First-principles data

r²SCAN run on inverse spinel MgIn2S4 (Imma) finished: volume of the unit cell = 623.0 Å³, number of atoms in the cell = 28
r²SCAN run on Li2(OH)At (Pnma) finished: cell volume V (Z = 4) = 404.4 Å³
r²SCAN run on Hg3Zn3S4Te2 (Cm) finished: cell volume V = 614.5 Å³, number of atoms in the cell = 24
GGA-PBEsol run on Sn3SiGe4 (P3m1) finished: unit cell volume = 212.8 Å³, number of formula units Z = 1, volume per atom = 26.59 Å³
PET-MAD-S 1.6 (machine-learned potential) run on BaSr (Pm-3m) finished: unit-cell volume = 119.4 Å³, number of formula units Z = 1
r²SCAN run on Ba2AuInO4 (P4/mmm) finished: cell volume V (Z = 1) = 148.0 Å³, volume per atom = 18.50 Å³
rigid-ion Morse (force field) run on ZnSiO3 (Cm) (remark: doubtful: it relaxed to a cell whose proportions differ from the given one's by over 8%) finished: cell volume V = 200.7 Å³, number of atoms in the cell = 20
r²SCAN run on ordered Mg0.2Cd0.2Hg0.6Se (R3m) finished: unit cell volume (hexagonal axes) = 862.2 Å³, number of atoms in the cell = 30, volume per atom = 28.74 Å³
HSE run on Rb2SnZn2Te4 (C2/m) finished: unit cell volume = 626.6 Å³, number of atoms in the cell = 18
BEEF-vdW run on Sr2Bi2O5 (Pnma) finished: cell volume (36 atoms) = 722.2 Å³
r²SCAN run on Ag5Si (C2/m) finished: unit cell volume (12 atoms) = 202.9 Å³
r²SCAN run on YAlO3 (Imma) finished: unit cell volume = 202.4 Å³, number of atoms in the cell = 20